Calculated properties

Compound, Symmetry, Functional, Result
Sr2ZrSnO6, P4/mbm, PET-OMat-S (machine-learned potential), unit-cell volume 279.7 Å³; number of atoms in the cell 20
Ru₃Rh, "P6₃/mmc, no. 194", DFT-r2SCAN, unit-cell volume 108.2 Å³; number of formula units Z 2; volume per atom 13.53 Å³
KLiSe, "P4/nmm, no. 129", SCAN, unit-cell volume 145.4 Å³; number of formula units Z 2; volume per atom 24.23 Å³
HfCo₆, "P-6m2, no. 187", DFT-r2SCAN, unit-cell volume 85.47 Å³; number of atoms in the cell 7
La2Mn2O3Te2, I4/mmm, DFT-r2SCAN, unit-cell volume 361.3 Å³; number of atoms in the cell 18
LaPdCu₂, "Pmma, no. 51", r²SCAN+rVV10, unit-cell volume (8 atoms) 142.4 Å³; volume per atom 17.80 Å³
Tl₂SnS₃, "C2/m, no. 12", SCAN, unit-cell volume 670.6 Å³; number of formula units Z 4
ordered GaTe₀.₂₅S₀.₇₅, "Cm, no. 8", r²SCAN+D3(BJ), unit-cell volume 385.0 Å³; number of atoms in the cell 16
Ta2AsP, Imm2, DFT-PBEsol, unit-cell volume 130.1 Å³; number of formula units Z 2; volume per atom 16.26 Å³
Zr₃RuZn₂, "P4/mmm, no. 123", DFT-PBEsol, unit-cell volume (6 atoms) 105.1 Å³
InGaN₂, "Cm, no. 8", PET-MAD-S 1.6+D3(BJ) (machine-learned potential), unit-cell volume 318.1 Å³; number of formula units Z 6
ordered CsSn₀.₅Ge₀.₅Br₃, "Cm, no. 8", r²SCAN+rVV10, unit-cell volume (20 atoms) 736.2 Å³
ZrP₂O₆F₂, "P-3m1, no. 164", SevenNet-0+D3(BJ) (machine-learned potential), unit-cell volume 150.3 Å³; number of atoms in the cell 11; volume per atom 13.66 Å³
C₅H₈Te₃, "C2/c, no. 15", rVV10, unit-cell volume (Z = 4) 958.2 Å³; volume per atom 14.97 Å³
Ti₂Pt₂GePb, "R3m, no. 160", DFT-PBEsol, unit-cell volume (hexagonal axes) 339.2 Å³; number of formula units Z 3
Ga₄AsP₃, "P-43m, no. 215", DFT (LDA), unit-cell volume 162.5 Å³; number of formula units Z 1; volume per atom 20.31 Å³